Compound; Space group; Method; dNN(H–O) [Å]; dNN(C–H) [Å]; dNN(C–N) [Å]; dNN(C–O) [Å]; NN C–C separation [Å]
C10H17ON; P1, no. 1; r2SCAN+rVV10; 0.97; 1.09; 1.15; 1.43; 1.46